Calculated properties

With r2SCAN meta-GGA, we obtain for orthorhombic Sr<sub>5</sub>GeP<sub>2</sub> (Pna2<sub>1</sub>) a density of 3.75 g/cm³, a decomposition energy ΔE<sub>d</sub> (compound minus competing phases) of 27 meV atom⁻¹ and a cohesion energy of 3.46 eV/atom.